V$_{3}$W$_{2}$Cr (space group No. 65) / r2SCAN / principal EFG component V$_{zz}$ at the W site -2.86 ×10²¹ V/m² / electric field gradient asymmetry η at the tungsten nucleus 0.63 / principal EFG component V$_{zz}$ at the Cr site 1.19 ×10²¹ V/m² / electric field gradient asymmetry η at the chromium nucleus 0.42 / modulus of the chromium nuclear quadrupole coupling e²Qq/h 4.31 MHz / frequency of the uppermost Cr NQR line 2.22 MHz
(0 1 0) HfTiO$_{4}$ surface (space group No. 65), outermost layer O, subsurface HfTiO$_{2}$ / r2SCAN / bulk CBM minus lowest unoccupied surface-state energy 0.13 eV / azimuthally averaged tensile surface stress 1.5 N/m
beta-CuI (space group No. 164) / HSE06 / electronic part of the relative permittivity (ε$_{el}$) 4.95 / index of refraction 2.22 / optical anisotropy Δn 0.083 / below-gap reflectance 0.144 / α$_{e}$ 7.10 Å³ per formula unit; vs experiment: CuI (F-43m): electronic permittivity 5.5 (optical dielectric constant); CuI (marshite, F-43m): refractive index 2.313 (at 670.8 nm, natural crystal, Li line)
Ca$_{2}$Zn$_{4}$Ga$_{3}$Sn (space group No. 115) / r2SCAN / Bader volume averaged over Ca sites 14.8 Å³ / Bader volume averaged over Zn sites 19.1 Å³ / Bader volume averaged over Ga sites 22.0 Å³ / Bader volume averaged over Sn sites 26.4 Å³
NiPd$_{2}$Cu (space group No. 123) / PBEsol / bulk modulus 196 GPa
R-Nb$_{2}$O$_{5}$ / r2SCAN (remark: without LO-TO splitting) / top zone-centre optical mode 826 cm^-1; vs experiment: highest zone-centre phonon 995 cm⁻¹ (N, 298 K)
CdGaSbS (space group R3m) / r2SCAN+rVV10 / bulk modulus 58 GPa
scheelite-type ZrGeO$_{4}$ / r2SCAN / formation energy per atom -2.80 eV atom⁻¹
Cs$_{2}$ScPu$_{3}$O$_{12}$ (space group No. 12) / r2SCAN+U / hull distance 62 meV/atom / ρ 6.34 g/cm3
MgCd4Te5 (space group I-4m2), -3% biaxial strain in the (001) plane / r2SCAN (remark: without LO-TO splitting) / top zone-centre optical mode 283 cm^-1
amorphous Cu$_{0.57}$Ta$_{0.37}$Zr$_{0.06}$ / r2SCAN (remark: a learned potential made the glass; the alloy has partly unmixed) / c$_{v}$ (harmonic, 500 K) 0.226 J/g·K / c$_{v}$ (harmonic, 600 K) 0.227 J/g·K
rutile GeO$_{2}$, substitutional Ga on the Ge site (Ga$_{Ge}$), at the allowed chemical potentials that minimize its formation energy / r2SCAN with HSE06 band edges (remark: further charges may be stable) / E$_{form}$ at the VBM (q = 0) 1.91 eV / E$_{form}$ at the VBM (q = -1) 2.57 eV
YScPt$_{4}$Al$_{2}$ (space group No. 187) / r2SCAN / orbital-resolved DOS at E$_{F}$ for Y 4d (eV⁻¹ per Y atom) 0.63 / orbital-resolved DOS at E$_{F}$ for Sc 3d (eV⁻¹ per Sc atom) 0.63 / orbital-resolved DOS at E$_{F}$ for Pt 5d (eV⁻¹ per Pt atom) 0.16 / orbital-resolved DOS at E$_{F}$ for Al 3p (eV⁻¹ per Al atom) 0.62
Ag$_{2}$PbGeS$_{4}$ (space group No. 40) / r2SCAN / Raman shift of the strongest line 352 cm^-1 / area percentage of the strongest Raman peak 25 / scattering efficiency per unit path length and solid angle of the strongest Raman peak 2200 ×10⁻⁹ per cm per sr / combined scattering efficiency of all Raman-active modes 8800 ×10⁻⁹ per cm per sr / mean optical dielectric constant 7.71
K$_{2}$CdThS$_{4}$ (space group No. 10) / HSE06 / theoretical band gap E$_{g}$ 2.93 eV
V2Fe (space group P-3m1) / PBEsol / theoretical band gap E$_{g}$ 0.00 eV
RbCO$_{3}$ (space group No. 167) / PBEsol (remark: without LO-TO splitting) / top zone-centre optical mode 1433 cm^-1
Sr$_{2}$BN$_{2}$F (space group No. 62) / r2SCAN / r2SCAN band gap before spin-orbit correction 3.05 eV
KHf$_{20}$Ta$_{6}$C$_{24}$Se$_{4}$ (space group No. 10) / r2SCAN / ρ 11.68 g/cm3 / energy relative to the most stable decomposition products 52 meV/atom / atomisation energy per atom 7.75 eV atom⁻¹ / density of states at the Fermi energy 0.16 per eV per atom
KNa2BaFeTi3Si4O18 (space group P1) / r2SCAN+U / Si–O nearest-neighbor distance 1.61 angstrom / Ti–O nearest-neighbor distance 1.72 angstrom / Fe–O nearest-neighbor distance 1.91 angstrom / Na–O nearest-neighbor distance 2.29 angstrom / K–O nearest-neighbor distance 2.72 angstrom / Ba–O nearest-neighbor distance 2.74 angstrom
AuCu$_{5}$ (space group No. 189) / PBEsol / product of resistivity and electron mean free path along the c direction 8.098 10⁻¹⁶ Ω m²
Cd2Mg5O7 (space group R3m) / r2SCAN / lowest zone-center optical phonon frequency (negative if imaginary) 33.35 cm^-1 / one-third of the trace of the high-frequency dielectric tensor 3.454 / polarization-averaged long-wavelength refractive index 1.858
Na$_{2}$Mn$_{2}$SiSe$_{6}$ (space group No. 12) / r2SCAN / theoretical band gap E$_{g}$ 0.00 eV
Ca$_{2}$CuAlO$_{5}$ (space group No. 46), T/K = 600 / r2SCAN / single-grain lattice thermal conductivity κ$_{l}$ (a axis, 100 nm grain) 1.9 W m-1 K-1 / single-grain lattice thermal conductivity κ$_{l}$ (b axis, 100 nm grain) 2.3 W m-1 K-1 / intragranular κ$_{lat}$ along the c axis (grain size 100 nm) 2.5 W m-1 K-1